| Compound | Symmetry | Functional | Valence-band spin splitting Δv [meV] | Spin-splitting parameter α of the valence band [eV Å] | Conduction-band spin splitting [meV] | Conduction-band spin-splitting constant α [eV Å] |
|---|---|---|---|---|---|---|
| BiYSr₂O₆ | Fm-3m | r2SCAN+SOC | 0.00 | 0.00 | 0.00 | 0.00 |